Calculated properties

* tetragonal CoRhSi4 (space group I4_1/amd, #141): r2SCAN electrical resistivity of a square nanowire 8 nm wide at 300 K (r2SCAN) 33.2 micro-ohm cm